| compound | symmetry | case | theory | result |
|---|---|---|---|---|
| Ti10RhSb5 | I422 | - | DFT-r2SCAN | formation energy -0.60 eV atom⁻¹ |
| Cu2O3 (copper sesquioxide) | Fdd2 | N_O, 16b site (0.02, 0.33, 0.12), in equilibrium with the compound's decomposition products | r²SCAN with HSE06 band edges | energy of defect formation with the Fermi level at the gap centre 3.17 eV |
| CuPdScO4 | Imma | - | r²SCAN shifted to the HSE06 gap | calculated absorption onset energy minus bandgap 0.21 eV; photon energy hν at the 10 per micron onset of direct absorption 1.38 eV; α_dir(589 nm) 66 per μm; ideal solar conversion efficiency of a 0.5 micron thick PV cell without phonon-assisted absorption 23.8 % |
| Ta5S8 | P312 | - | r²SCAN+rVV10 | NN Ta–S separation 2.44 Å |